DFT results

1. UIrGa in P$\bar{6}$2m: r2SCAN meta-GGA DOS at E$_F$ with SOC 0.52 per eV per atom
2. Sc$_2$CuZn$_2$ in C2/m: r2SCAN meta-GGA modulus of rigidity (G) 24.6 GPa, modulus of elasticity 67.4 GPa, Poisson coefficient 0.37, crystal density 5.39 g/cm3, bulk modulus B 86.1 GPa, A$_U$ 11
3. a-(SiO$_2$)$_{0.744}$(La$_2$O$_3$)$_{0.111}$(ZrO$_2$)$_{0.144}$: r2SCAN+rVV10 (remark: a learned potential made the glass; this method failed its lab check; its conductivities tend to be low) thermal conductivity at 100 K from Allen-Feldman theory 0.363 W/m·K, thermal conductivity at 150 K from Allen-Feldman theory 0.486 W/m·K, thermal conductivity at 200 K from Allen-Feldman theory 0.571 W/m·K, thermal conductivity at 250 K from Allen-Feldman theory 0.633 W/m·K, thermal conductivity at 400 K from Allen-Feldman theory 0.745 W/m·K, thermal conductivity at 500 K from Allen-Feldman theory 0.786 W/m·K
4. In$_2$SeS in R3m: HSE06+SOC intrinsic a-axis thermopower at room temperature -715 μV/K, intrinsic a-axis thermopower at 600 K -409 μV/K, intrinsic a-axis thermopower at 900 K -307 μV/K, intrinsic S$_{cc}$(300 K) 479 μV/K, intrinsic S$_{cc}$(600 K) 275 μV/K, intrinsic S$_{cc}$(900 K) 174 μV/K
5. LaAuIn$_2$ in Cmcm: r2SCAN meta-GGA mean Bader effective charge Q$_B$ of La 1.44 e, mean Bader effective charge Q$_B$ of Au -1.30 e, mean Bader effective charge Q$_B$ of In -0.07 e
6. Zn4Ga3Al in C2/m: r2SCAN meta-GGA (remark: metallic, and in good metals electrons carry most of the heat) Pugh's ratio B/G 2.49, longitudinal speed of sound 4.15 km s⁻¹, transverse wave speed c$_T$ 2.12 km s⁻¹, average sound velocity 2.38 km s⁻¹, θ$_{Debye}$ 275 K, minimum lattice thermal conductivity 0.71 W/m·K
7. Pb$_6$Te$_5$ in C2/m: r2SCAN+rVV10 magnetic moment 0.00 Bohr magnetons per atom
8. LaYMnRh$_2$ in Pmmn, superlattice with 2/2 periodicity: r2SCAN meta-GGA mean La–neighbor distance (15 nearest neighbors) 3.355 Å
9. NaCd$_6$F$_{12}$ in R$\bar{3}$: r2SCAN meta-GGA Re(ε) at 633 nm 0.54, ε″(633 nm) 0.18
10. SrNiRuGe2 in I-4m2: DFT (PBEsol) enthalpy of formation -0.52 eV per atom
11. GeAs2Se4 in P42/m: r2SCAN+rVV10 magnetic moment 0.00 Bohr magnetons per atom
12. HfCoNi2 in P4/mmm: r2SCAN meta-GGA average atomic basin volume of hafnium from Bader analysis 11.9 Å^3, average atomic basin volume of cobalt from Bader analysis 12.7 Å^3, average atomic basin volume of nickel from Bader analysis 12.8 Å^3
13. CoZn$_4$ in I4/m: r2SCAN meta-GGA enthalpy of formation -0.03 eV per atom
14. Y$_2$Sc$_3$S$_4$ in P$\bar{3}$m1: r2SCAN meta-GGA ε″ (interband, 3 eV) 4.0, ε″ (interband, 5 eV) 4.6
15. WMoSSe3 in P2/m, sheet, 1 layer: rVV10 enthalpy of formation -0.54 eV per atom
16. Mg$_4$Pd$_5$Sn$_6$ in R3m: r2SCAN meta-GGA average atomic basin volume of magnesium from Bader analysis 6.6 Å^3, average atomic basin volume of palladium from Bader analysis 26.7 Å^3, average atomic basin volume of tin from Bader analysis 26.3 Å^3
17. MoRh in P4/mmm: vdW-DF2 volume 15.8 A^3/atom
18. Cd$_2$Zn$_2$SSe$_3$ in Amm2: AK13 mean clamped-ion dielectric constant 5.352, zero-frequency electronic refractive index (directional average) 2.313
19. HgMn$_3$STe$_3$ in Amm2, lattice fixed to that of HgZn$_3$STe$_3$: r2SCAN+rVV10 density of electronic states g(E) within roughly 0.2 eV on either side of the Fermi level 0.084 states/eV per atom, spin polarisation near the Fermi level 26.74 %, maximum spin magnetic moment on a single atom 4.487 μ_B
20. ZrS$_2$I$_2$ in C2/m: r2SCAN+rVV10 energy above hull (E$_{hull}$) 12 meV per atom, E$_{coh}$ per atom 4.12 eV per atom, crystal density 4.31 g/cm3, SOC-corrected formation energy -1.100 eV per atom
21. Ca$_2$CoRh$_2$Ir$_2$B$_4$ in Fmmm: r2SCAN meta-GGA cobalt 3d occupation number per atom 7.9, centroid of the occupied Co 3d PDOS (E$_F$ = 0) -1.60 eV, rhodium 4d occupation number per atom 8.3, centroid of the occupied Rh 4d PDOS (E$_F$ = 0) -3.34 eV, iridium 5d occupation number per atom 8.0, centroid of the occupied Ir 5d PDOS (E$_F$ = 0) -3.15 eV
22. Na2MgSiS4 in I-42m, on the lattice of Na2MgGeS4: TASK directionally averaged hole effective mass (harmonic mean) 1.036 m0
23. CaC$_2$S$_2$O$_6$F$_6$ in R$\bar{3}$: r2SCAN+U, scaled to measurement Mn²⁺ emission energy (r2SCAN+U) 2.05 eV
24. C$_7$H$_9$LiO$_9$S in P$\bar{1}$: r2SCAN+rVV10 enthalpy of formation -0.89 eV per atom